Within r²SCAN+rVV10, RbK2Tl3Cl6 (C2/m) is found to have a hole mass (at 8° from c) of 3.5 m_e, a hole mass (along b) of 3.9 m_e and a hole mass (at 8° from the normal to the bc plane) of 13 m_e.
betaII-Li2ZnSiO4 was studied in r²SCAN, where its hole mass (along a) equals 2.3 m_e, its hole mass (along c) equals 6.5 m_e and its hole mass (along b) equals 22 m_e.